LaPdInGa [Cmmm] | MACE-MPA-0 (machine-learned potential) | cell volume (Z = 4): 375.9 Å³
PdCa2Si [R3m] | r2SCAN+rVV10 | cell volume (hexagonal axes, 12 atoms): 341.8 Å³
U3BC3 [Cmcm] | r²SCAN | cell volume: 398.2 Å³ | number of atoms in the cell: 28 | volume per atom: 14.22 Å³
SrHfO3 [P4mm] | PBE0 | cell volume (5 atoms): 70.05 Å³ | volume per atom: 14.01 Å³
CSi3 [P3m1] | PBEsol | cell volume (Z = 2): 114.6 Å³
TiCaOF4 [P21/c] | r²SCAN | cell volume (28 atoms): 388.6 Å³
Sn2KRbI6 [R3] | r2SCAN+rVV10 | cell volume (hexagonal axes): 1346 Å³ | number of atoms in the cell: 30
Ru2USi2 [I4/mmm] | optB86b-vdW | cell volume (Z = 2): 162.6 Å³ | volume per atom: 16.26 Å³
FeRuBi2O6 [R3] | PBEsol | cell volume (hexagonal axes): 363.5 Å³ | number of atoms in the cell: 30 | volume per atom: 12.12 Å³
In2PbC [P63/mmc] | BEEF-vdW | cell volume (8 atoms): 178.9 Å³
CoNaF6 [R-3m] | r2SCAN+U | cell volume (hexagonal axes, 24 atoms): 286.1 Å³
HfLaSbO5 [P2/m] | r2SCAN+rVV10 | cell volume: 241.3 Å³ | number of formula units Z: 2